Computed values

KCaCuF$_{6}$ in #166 / r2SCAN / density 3.05 g/cm³ / cohesive energy 4.18 eV/atom
PtCu3H in Pm-3m / r2SCAN / density 12.30 g/cm³ / energy above competing phases 126 meV/atom / cohesive energy 3.94 eV/atom / states at Fermi level 0.28 per eV per atom
Cs$_{3}$SbS$_{3}$ in #36 / r2SCAN+rVV10 / density 3.70 g/cm³ / energy above competing phases 82 meV/atom / cohesive energy 3.16 eV/atom
ScAl(BO$_{3}$)$_{2}$ in #148 / PBE / density 3.43 g/cm³ / cohesive energy 6.73 eV/atom
Cu$_{2}$Al$_{3}$ in #164, under biaxial strain of -2% in the (0001) plane / PBEsol / phonon-limited resistivity at 300 K 6.6 μΩ cm
NbRh in #123 / r2SCAN / formation energy -0.45 eV/atom
Ti$_{3}$SnSe$_{8}$ in #164, isolated sheet, number of layers: 1 / PBE+D3(BJ) / calculated band gap 0.00 eV
TiSnO$_{3}$ in #162 / r2SCAN / calculated Kane energy of the transition across the least direct gap 0.18 eV
LaThTe6 in Amm2 / vdW-DF3-opt2 / volume 31.6 Å³/atom
HfZrNi4Si4 in P4/mmm, species: O2 / r2SCAN / energy given off on taking up O2 9.42 eV per molecule / mass that the first step takes up as O2 5.2 %
TaWMoRh in #216 / MACE-MPA-0 (machine-learned potential) / lowest optical phonon at the zone centre (negative if imaginary) 112.5 cm⁻¹
zinc blende CdTe in #216, under biaxial strain of -1% in the (001) plane / PBEsol on HSE06 bands + SOC / electron mobility at 300 K (mean over directions) 1320 cm²/(V s) / electron mobility at 300 K (in the strained plane, on average) 1325 cm²/(V s) / electron mobility at 300 K (normal to the strained plane) 1311 cm²/(V s) / hole mobility at 300 K (mean over directions) 119.4 cm²/(V s) / hole mobility at 300 K (in the strained plane, on average) 127.7 cm²/(V s) / hole mobility at 300 K (normal to the strained plane) 102.7 cm²/(V s); vs experiment: unstrained CdTe (F-43m): electron mobility = 1050 cm²/(V s) (300 K, low field); unstrained CdTe (zincblende, F-43m): hole mobility = 104 cm²/(V s)
CsAc2CuS4 in Cmcm / HSE06 / calculated least direct gap 2.23 eV
Re$_{3}$S$_{2}$I$_{3}$Br$_{2}$ in #2 / PBE / density 5.16 g/cm³ / energy above competing phases -56 meV/atom / cohesive energy 4.05 eV/atom
TiSSe in #156, isolated sheet, 2 monolayers / PBE+D3(BJ) / cleavage energy 0.56 J/m2
Cd$_{2}$HgS$_{3}$ in #156 / GW (G₀W₀@PBE) / calculated band gap 0.97 eV